Calculated properties

Calculations on TiCoNiPt (Pmmm) with DFT-r2SCAN yield a Drude plasma frequency of 3.18 eV, a root mean square (RMS) electron velocity on the Fermi surface of 4.12 ×10⁵ m/s, a bulk resistivity × electron mean free path of 23.0 ×10⁻¹⁶ Ω m², a lowest plasma frequency ωp of 2.82 eV, a maximum plasma energy ħω_p of 3.61 eV and a product of resistivity and electron mean free path along the most favourable axis of 18.5 ×10⁻¹⁶ Ω m². Calculations on monoclinic ZnIn3Sn (P21/c) with DFT-r2SCAN yield a Drude plasma frequency of 5.86 eV, a root mean square (RMS) electron velocity on the Fermi surface of 9.14 ×10⁵ m/s, a bulk resistivity × electron mean free path of 14.2 ×10⁻¹⁶ Ω m², a lowest plasma frequency ωp of 4.81 eV, a maximum plasma energy ħω_p of 6.67 eV and a product of resistivity and electron mean free path along the most favourable axis of 11.6 ×10⁻¹⁶ Ω m². Calculations on orthorhombic Ca2Pt2Cu (Immm) with DFT-r2SCAN yield a Drude plasma frequency of 4.51 eV, a root mean square (RMS) electron velocity on the Fermi surface of 6.86 ×10⁵ m/s, a bulk resistivity × electron mean free path of 17.5 ×10⁻¹⁶ Ω m², a lowest plasma frequency ωp of 3.72 eV, a maximum plasma energy ħω_p of 5.39 eV and a product of resistivity and electron mean free path along the most favourable axis of 13.7 ×10⁻¹⁶ Ω m². Calculations on monoclinic Sr2PtGa (P21/m) with DFT-r2SCAN yield a Drude plasma frequency of 3.23 eV, a root mean square (RMS) electron velocity on the Fermi surface of 4.84 ×10⁵ m/s, a bulk resistivity × electron mean free path of 25.8 ×10⁻¹⁶ Ω m², a lowest plasma frequency ωp of 1.76 eV, a maximum plasma energy ħω_p of 4.70 eV and a product of resistivity and electron mean free path along the most favourable axis of 13.5 ×10⁻¹⁶ Ω m². With DFT-r2SCAN, we obtain for monoclinic Y2Nb4In3C3 (C2/c) a Drude plasma frequency of 2.16 eV, a root mean square (RMS) electron velocity on the Fermi surface of 2.69 ×10⁵ m/s, a bulk resistivity × electron mean free path of 30.6 ×10⁻¹⁶ Ω m², a lowest plasma frequency ωp of 1.77 eV, a maximum plasma energy ħω_p of 2.52 eV and a product of resistivity and electron mean free path along the most favourable axis of 23.6 ×10⁻¹⁶ Ω m². With DFT-r2SCAN, we obtain for cubic MgRhPdAl (F-43m) a Drude plasma frequency of 5.80 eV, a root mean square (RMS) electron velocity on the Fermi surface of 6.81 ×10⁵ m/s and a bulk resistivity × electron mean free path of 12.2 ×10⁻¹⁶ Ω m². Calculations on monoclinic Th2OsZn (P21/m) with DFT-r2SCAN yield a Drude plasma frequency of 3.75 eV, a root mean square (RMS) electron velocity on the Fermi surface of 4.51 ×10⁵ m/s, a bulk resistivity × electron mean free path of 17.0 ×10⁻¹⁶ Ω m², a lowest plasma frequency ωp of 3.51 eV, a maximum plasma energy ħω_p of 4.04 eV and a product of resistivity and electron mean free path along the most favourable axis of 14.9 ×10⁻¹⁶ Ω m². With DFT-r2SCAN, we obtain for Ti3PtC (Imma) a Drude plasma frequency of 2.67 eV, a root mean square (RMS) electron velocity on the Fermi surface of 3.50 ×10⁵ m/s, a bulk resistivity × electron mean free path of 25.3 ×10⁻¹⁶ Ω m², a lowest plasma frequency ωp of 2.39 eV, a maximum plasma energy ħω_p of 2.82 eV and a product of resistivity and electron mean free path along the most favourable axis of 22.6 ×10⁻¹⁶ Ω m². With DFT-r2SCAN, we obtain for tetragonal YCu2Si2 (I4/mmm) a Drude plasma frequency of 5.04 eV, a root mean square (RMS) electron velocity on the Fermi surface of 8.00 ×10⁵ m/s, a bulk resistivity × electron mean free path of 16.0 ×10⁻¹⁶ Ω m², a lowest plasma frequency ωp of 5.00 eV, a maximum plasma energy ħω_p of 5.06 eV and a product of resistivity and electron mean free path along the most favourable axis of 14.2 ×10⁻¹⁶ Ω m². With DFT-r2SCAN, we obtain for triclinic CsTl2(CO3)2 (P-1) a Drude plasma frequency of 1.87 eV, a root mean square (RMS) electron velocity on the Fermi surface of 4.14 ×10⁵ m/s, a bulk resistivity × electron mean free path of 59.0 ×10⁻¹⁶ Ω m², a lowest plasma frequency ωp of 0.08 eV, a maximum plasma energy ħω_p of 2.37 eV and a product of resistivity and electron mean free path along the most favourable axis of 37.5 ×10⁻¹⁶ Ω m². With DFT-r2SCAN, we obtain for trigonal CoNi (P-3m1) a Drude plasma frequency of 6.92 eV, a root mean square (RMS) electron velocity on the Fermi surface of 5.21 ×10⁵ m/s, a bulk resistivity × electron mean free path of 6.79 ×10⁻¹⁶ Ω m², a lowest plasma frequency ωp of 6.38 eV, a maximum plasma energy ħω_p of 7.17 eV and a product of resistivity and electron mean free path along the most favourable axis of 5.77 ×10⁻¹⁶ Ω m². With r²SCAN+rVV10, we obtain for triclinic C24H24F6PS16 (P-1) a Drude plasma frequency of 0.83 eV, a root mean square (RMS) electron velocity on the Fermi surface of 2.35 ×10⁵ m/s, a bulk resistivity × electron mean free path of 174 ×10⁻¹⁶ Ω m², a lowest plasma frequency ωp of 0.01 eV, a maximum plasma energy ħω_p of 1.18 eV and a product of resistivity and electron mean free path along the most favourable axis of 92.9 ×10⁻¹⁶ Ω m². Calculations on tetragonal LaPt2ZnGa (I-4m2) with DFT-r2SCAN yield a Drude plasma frequency of 5.39 eV, a root mean square (RMS) electron velocity on the Fermi surface of 6.41 ×10⁵ m/s, a bulk resistivity × electron mean free path of 11.3 ×10⁻¹⁶ Ω m², a lowest plasma frequency ωp of 4.24 eV, a maximum plasma energy ħω_p of 5.88 eV and a product of resistivity and electron mean free path along the most favourable axis of 9.35 ×10⁻¹⁶ Ω m². Calculations on monoclinic ZrCu2Al4 (P21/m) with DFT-r2SCAN yield a Drude plasma frequency of 2.71 eV, a root mean square (RMS) electron velocity on the Fermi surface of 5.25 ×10⁵ m/s, a bulk resistivity × electron mean free path of 37.4 ×10⁻¹⁶ Ω m², a lowest plasma frequency ωp of 2.43 eV, a maximum plasma energy ħω_p of 3.09 eV and a product of resistivity and electron mean free path along the most favourable axis of 30.8 ×10⁻¹⁶ Ω m². With DFT-r2SCAN, we obtain for monoclinic Ag4Au2Sn (C2/m) a Drude plasma frequency of 5.90 eV, a root mean square (RMS) electron velocity on the Fermi surface of 10.5 ×10⁵ m/s, a bulk resistivity × electron mean free path of 16.0 ×10⁻¹⁶ Ω m², a lowest plasma frequency ωp of 4.97 eV, a maximum plasma energy ħω_p of 6.62 eV and a product of resistivity and electron mean free path along the most favourable axis of 12.9 ×10⁻¹⁶ Ω m². Calculations on monoclinic TiMo4Cr (C2/m) with DFT-r2SCAN yield a Drude plasma frequency of 5.11 eV, a root mean square (RMS) electron velocity on the Fermi surface of 5.27 ×10⁵ m/s, a bulk resistivity × electron mean free path of 10.8 ×10⁻¹⁶ Ω m², a lowest plasma frequency ωp of 4.92 eV, a maximum plasma energy ħω_p of 5.33 eV and a product of resistivity and electron mean free path along the most favourable axis of 10.1 ×10⁻¹⁶ Ω m².